{"formula": "BaPtF6", "sg": "#166", "case": "(10-10) facet, outermost layer F, subsurface 2 F and BaPt", "xc": "r2SCAN meta-GGA", "filled surface states above valence top [eV]": 0.44, "tensile surface stress averaged over directions [N/m]": 0.6}
{"formula": "ZnRh2O4", "sg": "Fd-3m", "case": "O vacancy", "xc": "DD-RSH-CAM", "transition level above valence band (0/-1) [eV]": 2.88, "transition level below conduction band (0/-1) [eV]": 0.80, "transition level above valence band (-1/-2) [eV]": 3.03, "transition level below conduction band (-1/-2) [eV]": 0.66}
{"formula": "Ba2Ho(BO3)2Cl", "sg": "#11", "case": "at 300 K", "xc": "r2SCAN meta-GGA", "lattice thermal conductivity [W/(m K)]": 1.4, "isotopically pure lattice thermal conductivity [W/(m K)]": 1.5, "lattice thermal conductivity in 100 nm grains [W/(m K)]": 1.2, "lattice thermal diffusivity [mm²/s]": 0.77, "isochoric heat capacity [MJ/(m³ K)]": 1.88, "heat capacity weighted anharmonic linewidth percent of frequency": 3.7}
{"formula": "Na3VH6", "sg": "#148", "case": "on the lattice of Na3CrH6", "xc": "HSE06 hybrid DFT", "remark": "doubtful: the run may have ended in a false, metastable or unconverged electronic or spin state", "lowest optical phonon at the zone centre (negative if imaginary) [cm⁻¹]": -1396}
{"formula": "Co6CuP4", "sg": "#187", "xc": "r2SCAN meta-GGA", "remark": "metallic, and in good metals electrons carry most of the heat", "bulk over shear modulus": 2.30, "longitudinal sound speed [km/s]": 6.91, "transverse sound speed [km/s]": 3.63, "mean sound speed [km/s]": 4.06, "Debye temperature [K]": 545, "minimum lattice thermal conductivity [W/(m K)]": 1.6}
{"formula": "Ba2Sr", "sg": "#71", "xc": "r2SCAN meta-GGA", "plasma frequency [eV]": 2.01, "rms Fermi velocity [×10⁵ m/s]": 3.48, "resistivity times mean free path [×10⁻¹⁶ Ω m²]": 44.2, "lowest plasma frequency [eV]": 1.83, "highest plasma frequency [eV]": 2.14, "resistivity times mean free path along best axis [×10⁻¹⁶ Ω m²]": 38.8}
{"formula": "AgMg(SO4)2", "sg": "#14", "xc": "r2SCAN meta-GGA", "mean spins with what they induce (Ag) [μB]": 1}
{"formula": "Ti2Fe2Ni2GaAl", "sg": "#115", "xc": "r2SCAN meta-GGA", "elastic constant (C11) [GPa]": 304, "elastic constant (C12) [GPa]": 71.6, "elastic constant (C13) [GPa]": 123, "elastic constant (C33) [GPa]": 253, "elastic constant (C44) [GPa]": 116, "elastic constant (C66) [GPa]": 69.2}
{"formula": "Os on a Si(111) substrate", "xc": "r2SCAN meta-GGA", "interface energy [J/m²]": 1.00}
{"formula": "Bi4Mn3ScO12", "sg": "#5", "xc": "HSE06 hybrid DFT", "computed band gap [eV]": 2.22}
{"formula": "Sr2RhH5", "sg": "#107", "xc": "r2SCAN meta-GGA", "electron density of states mass [m_e]": 0.81, "effective density of conduction states at 300 K [per cm³]": 1.8e+19, "distance to the next conduction band [eV]": 1.51, "hole mass [m_e]": 1.7, "hole density of states mass [m_e]": 3.7, "effective density of valence states at 300 K [per cm³]": 1.8e+20}
{"formula": "Gd3BiO3(100) (C2/m)/BaTiO3(100) (P4mm)", "xc": "r²SCAN+rVV10", "work of separation [J/m²]": 1.76, "shortest distance across [Å]": 1.89, "interface dipole [eV]": -0.747}
{"formula": "C3H18ClLaNO13P3", "sg": "#9", "xc": "r²SCAN+rVV10", "bulk modulus [GPa]": 30}
{"formula": "Sc3MnAl3Si2", "sg": "#157", "case": "V_Sc⁰, 27-atom cell", "xc": "r2SCAN meta-GGA", "remark": "not the ground state", "mean outward shift of the defect site's first shell of neighbours [Å]": -0.023, "largest shift of a host atom [Å]": 0.140}
{"formula": "SrY5Ag6", "sg": "#65", "xc": "r2SCAN meta-GGA", "mean Bader charge (Sr) [e]": 1.27, "mean Bader charge (Y) [e]": 1.58, "mean Bader charge (Ag) [e]": -1.53}
{"formula": "BaNiPuO6", "sg": "#14", "xc": "r²SCAN+U", "energy above hull [meV/atom]": 108, "density [g/cm³]": 6.42, "formation energy with spin-orbit coupling [eV/atom]": -2.326}
{"formula": "NaCeIn2Cl6", "sg": "#12", "xc": "r²SCAN+U", "net moment [μB per atom]": 0.10}
{"formula": "NaTlB2Br8", "sg": "#148", "xc": "r²SCAN + spin-orbit coupling", "valence spin splitting [meV]": 0.00, "valence spin splitting coefficient α [eV Å]": 0.00, "conduction spin splitting [meV]": 0.00, "conduction spin splitting coefficient α [eV Å]": 0.00}
{"formula": "LiDyO2", "sg": "#62", "case": "CB electrons", "xc": "HSE06 hybrid DFT", "Seebeck coefficient at 300 K (doping 1e+18 per cm³) [μV/K]": -512, "Seebeck coefficient at 300 K (doping 1e+19 per cm³) [μV/K]": -320, "Seebeck coefficient at 300 K (doping 1e+20 per cm³) [μV/K]": -157, "Seebeck coefficient at 300 K (doping 1e+21 per cm³) [μV/K]": -46}
{"formula": "HfTiFe2Ir2Ga2", "sg": "P-4m2", "case": "Si substituting for Ga (site 1 of 2), 1 in 8", "xc": "HSE06 hybrid DFT", "computed gap between filled and empty levels [eV]": 0.000, "net spin moment of the cell [μB]": 1, "largest spin moment on one atom [μB]": 0.652}
{"formula": "Hf0.9Nb0.1O2.05/GaN interface", "xc": "r2SCAN meta-GGA", "remark": "a learned potential made the glass", "insulator density [g/cm³]": 8.284, "insulator's optical permittivity": 4.141}
{"formula": "Sr2Au4Zn3Sn", "sg": "#115", "xc": "r2SCAN meta-GGA", "energy of formation [eV per atom]": -0.56}
{"formula": "Sr3PdIrO6", "sg": "C2/c", "xc": "r²SCAN shifted to the HSE06 gap", "refractive index at long wavelengths": 2.25, "electronic permittivity": 5.07, "refractive index at 589 nm": 2.33, "birefringence at long wavelengths": 0.231, "birefringence at 589 nm": 0.546, "onset of direct absorption at 1 per μm [eV]": 1.64}
{"formula": "PtCu5Zn6", "sg": "#71", "xc": "r2SCAN meta-GGA", "electrons per atom (filled shells, Pt 5d)": 9.4, "band centre from the Fermi level (filled shells, Pt 5d) [eV]": -3.65, "electrons per atom (filled shells, Cu 3d)": 9.8, "band centre from the Fermi level (filled shells, Cu 3d) [eV]": -3.35, "electrons per atom (filled shells, Zn 3d)": 10, "band centre from the Fermi level (filled shells, Zn 3d) [eV]": -7.73}
{"formula": "SrIrF5", "sg": "#15", "xc": "HSE06 hybrid DFT", "computed band gap [eV]": 2.93}
{"formula": "Y2Co2In2C", "sg": "C2/m", "xc": "r2SCAN meta-GGA", "remark": "The state that began with all its spins parallel has lost its moments, and lies 43 meV per spin above this order in r2SCAN, which is far less than parallel spins do in the model. So its spins don't follow the model, and none of these values can be relied on", "Curie Weiss temperature [K]": -412}
{"formula": "In6MoO12", "sg": "#148", "case": "V_Mo, in the growth that favours it most", "xc": "r²SCAN with HSE06 band edges", "formation energy with Fermi level at valence band top (charge -4) [eV]": 16.86, "formation energy with Fermi level at valence band top (charge -5) [eV]": 19.18, "formation energy with Fermi level at valence band top (charge -6) [eV]": 20.87}
{"formula": "Ba3YFe2O9", "sg": "#156", "xc": "r²SCAN+U", "mean Bader basin volume (Ba) [Å³]": 22.6, "mean Bader basin volume (Y) [Å³]": 11.7, "mean Bader basin volume (Fe) [Å³]": 6.5, "mean Bader basin volume (O) [Å³]": 13.2}
{"formula": "Bi7CuNi3AsO24", "sg": "Cmme", "xc": "r²SCAN+U", "energy of formation [eV per atom]": -1.06}
{"formula": "Ti5MnGa2", "sg": "#139", "xc": "r2SCAN meta-GGA", "nearest neighbours (Ti–Mn) [Å]": 2.70, "nearest neighbours (Ti–Ti) [Å]": 2.70, "nearest neighbours (Ti–Ga) [Å]": 2.74}
{"formula": "Ca3Pt4Ga4", "sg": "#217", "xc": "r2SCAN meta-GGA", "colour CIELAB (L*)": 76, "colour CIELAB (a*)": 2, "colour CIELAB (b*)": 17, "colour CIELAB (C*)": 17}
{"formula": "Fr3Ag2Br7", "sg": "#139", "xc": "HSE06 hybrid DFT", "computed band gap [eV]": 0.00}